Computed values

Formula, Symmetry, Theory, Result
Cu₇Ag, "Fm3̄m, no. 225", DFT-r2SCAN, "electrons per atom (filled shells, Cu 3d) 9.8; band centre from the Fermi level (filled shells, Cu 3d) -2.88 eV; electrons per atom (filled shells, Ag 4d) 9.8; band centre from the Fermi level (filled shells, Ag 4d) -5.66 eV"
C₇H₁₉IN₂, "P2₁, no. 4", r2SCAN+rVV10, "electrons per atom (filled shells, I 5p) 5.7; band centre from the valence band top (filled shells, I 5p) -0.22 eV"
CaIn₆Te₁₀, "C2, no. 5", r2SCAN+rVV10, "electrons per atom (filled shells, In 5s) 1.1; band centre from the valence band top (filled shells, In 5s) -5.93 eV; electrons per atom (filled shells, In 5p) 1.7; electrons per atom (filled shells, Te 5s) 1.8; band centre from the valence band top (filled shells, Te 5s) -10.67 eV; electrons per atom (filled shells, Te 5p) 4.4"
NiRhCu₃, "Cc, no. 9", DFT-r2SCAN, "electrons per atom (filled shells, Ni 3d) 8.9; band centre from the Fermi level (filled shells, Ni 3d) -1.73 eV; electrons per atom (filled shells, Rh 4d) 8.4; band centre from the Fermi level (filled shells, Rh 4d) -2.85 eV; electrons per atom (filled shells, Cu 3d) 9.8; band centre from the Fermi level (filled shells, Cu 3d) -2.84 eV"
Rh₂PtIn₃, "P3̄m1, no. 164", DFT-r2SCAN, "electrons per atom (filled shells, In 5p) 2.0; band centre from the Fermi level (filled shells, In 5p) -4.40 eV"
Ta₃CSe₃, "R3̄, no. 148", r2SCAN+rVV10, "electrons per atom (filled shells, Ta 5d) 3.9; electrons per atom (filled shells, C 2p) 3.3; band centre from the Fermi level (filled shells, C 2p) -5.32 eV; electrons per atom (filled shells, Se 4p) 4.3; band centre from the Fermi level (filled shells, Se 4p) -3.90 eV"
CoFe2Se4, C2/m, DFT-r2SCAN, "electrons per atom (filled shells, Co 3d) 7.7; band centre from the Fermi level (filled shells, Co 3d) -2.00 eV; electrons per atom (filled shells, Fe 3d) 6.5; band centre from the Fermi level (filled shells, Fe 3d) -3.45 eV; electrons per atom (filled shells, Se 4p) 4.5; band centre from the Fermi level (filled shells, Se 4p) -3.65 eV"
hexagonal perovskite Ba₈CoNb₆O₂₄, -, r2SCAN+U, "electrons per atom (filled shells, O 2p) 5.0; band centre from the valence band top (filled shells, O 2p) -2.35 eV"
Al₁₀Ge₂O₁₉, "Cmc2₁, no. 36", DFT-r2SCAN, "electrons per atom (filled shells, O 2p) 5.2; band centre from the valence band top (filled shells, O 2p) -3.58 eV"
BaZn₂Sb₂, "Pnma, no. 62", r2SCAN+rVV10, "electrons per atom (filled shells, Ba 5p) 6.0; band centre from the valence band top (filled shells, Ba 5p) -14.32 eV; electrons per atom (filled shells, Zn 3d) 10; band centre from the valence band top (filled shells, Zn 3d) -7.82 eV; electrons per atom (filled shells, Sb 5s) 1.8; band centre from the valence band top (filled shells, Sb 5s) -9.68 eV"
Ac2ZrN2S2, I4/mmm, DFT-r2SCAN, "electrons per atom (filled shells, Ac 6d) 1.3; band centre from the valence band top (filled shells, Ac 6d) -2.97 eV; electrons per atom (filled shells, Ac 5f) 0.4; band centre from the valence band top (filled shells, Ac 5f) -2.43 eV; electrons per atom (filled shells, Zr 4d) 2.0; band centre from the valence band top (filled shells, Zr 4d) -3.10 eV"
C₁₅H₁₁ClN₄, "P1̄, no. 2", r2SCAN+rVV10, "electrons per atom (filled shells, Cl 3p) 5.0; band centre from the valence band top (filled shells, Cl 3p) -3.86 eV"
CaCeCuS₄, "P2₁/m, no. 11", DFT-r2SCAN, "electrons per atom (filled shells, Ce 5d) 2.1; electrons per atom (filled shells, Ce 4f) 1.0; band centre from the Fermi level (filled shells, Ce 4f) -1.14 eV; electrons per atom (filled shells, Cu 3d) 9.6; band centre from the Fermi level (filled shells, Cu 3d) -2.79 eV; electrons per atom (filled shells, S 3p) 4.7"
EuNiIn₂, "Cmcm, no. 63", DFT-r2SCAN, "electrons per atom (filled shells, Eu 5d) 1.8; band centre from the Fermi level (filled shells, Eu 5d) -2.77 eV; electrons per atom (filled shells, Eu 4f) 6.8; band centre from the Fermi level (filled shells, Eu 4f) -0.31 eV; electrons per atom (filled shells, Ni 3d) 8.9; band centre from the Fermi level (filled shells, Ni 3d) -1.60 eV"
La₂Au₅Ge₃, "Ibam, no. 72", DFT-r2SCAN, "electrons per atom (filled shells, Ge 4s) 1.5; band centre from the Fermi level (filled shells, Ge 4s) -8.84 eV; electrons per atom (filled shells, Ge 4p) 3.1; band centre from the Fermi level (filled shells, Ge 4p) -3.41 eV"
β-Cs₂I₄O₁₁, -, DFT-r2SCAN, "electrons per atom (filled shells, Cs 5p) 6.0; band centre from the valence band top (filled shells, Cs 5p) -6.02 eV; electrons per atom (filled shells, I 5p) 2.2; band centre from the valence band top (filled shells, I 5p) -5.00 eV; electrons per atom (filled shells, O 2p) 4.9; band centre from the valence band top (filled shells, O 2p) -2.22 eV"
C₂₈H₂₂N₂Nd₂O₁₈, "P1̄, no. 2", r2SCAN+rVV10, "electrons per atom (filled shells, C 2p) 2.6; band centre from the valence band top (filled shells, C 2p) -5.25 eV; electrons per atom (filled shells, O 2p) 4.7; band centre from the valence band top (filled shells, O 2p) -3.43 eV"
LaMgZn₁₇, "R3m, no. 160", DFT-r2SCAN, "electrons per atom (filled shells, La 5d) 3.6; band centre from the Fermi level (filled shells, La 5d) -2.19 eV; electrons per atom (filled shells, La 4f) 0.2; band centre from the Fermi level (filled shells, La 4f) -1.89 eV; electrons per atom (filled shells, Zn 3d) 10; band centre from the Fermi level (filled shells, Zn 3d) -7.83 eV"
YScAuIn, F-43m, DFT-r2SCAN, "electrons per atom (filled shells, Y 4d) 2.2; band centre from the Fermi level (filled shells, Y 4d) -2.52 eV; electrons per atom (filled shells, Sc 3d) 1.7; band centre from the Fermi level (filled shells, Sc 3d) -1.91 eV; electrons per atom (filled shells, Au 5d) 9.6; band centre from the Fermi level (filled shells, Au 5d) -4.88 eV"
Sc₁₀Sn₃As₃, "P6̄2m, no. 189", DFT-r2SCAN, "electrons per atom (filled shells, As 4s) 1.6; band centre from the Fermi level (filled shells, As 4s) -11.62 eV; electrons per atom (filled shells, As 4p) 4.0; band centre from the Fermi level (filled shells, As 4p) -3.63 eV"
SrCe(AsO₄)₂, "I4̄, no. 82", DFT-r2SCAN, "electrons per atom (filled shells, Ce 5d) 1.3; band centre from the valence band top (filled shells, Ce 5d) -3.16 eV; electrons per atom (filled shells, Ce 4f) 0.8; band centre from the valence band top (filled shells, Ce 4f) -1.26 eV; electrons per atom (filled shells, As 4s) 0.6; band centre from the valence band top (filled shells, As 4s) -7.89 eV"
PtAl₃, "Cmcm, no. 63", DFT-r2SCAN, "electrons per atom (filled shells, Pt 5d) 9.0; band centre from the Fermi level (filled shells, Pt 5d) -4.90 eV; electrons per atom (filled shells, Al 3p) 2.1; band centre from the Fermi level (filled shells, Al 3p) -4.24 eV"
Tl₃Sc(PO₄)₂, "P3̄m1, no. 164", DFT-r2SCAN, "electrons per atom (filled shells, P 3p) 1.0; band centre from the valence band top (filled shells, P 3p) -4.97 eV; electrons per atom (filled shells, O 2p) 5.0; band centre from the valence band top (filled shells, O 2p) -2.45 eV"
C₁₄H₁₆N₂O₆S₂, "P2₁/c, no. 14", r2SCAN+rVV10, "electrons per atom (filled shells, C 2p) 2.6; band centre from the valence band top (filled shells, C 2p) -5.12 eV; electrons per atom (filled shells, H 1s) 0.6; band centre from the valence band top (filled shells, H 1s) -5.43 eV; electrons per atom (filled shells, O 2p) 4.7; band centre from the valence band top (filled shells, O 2p) -3.19 eV"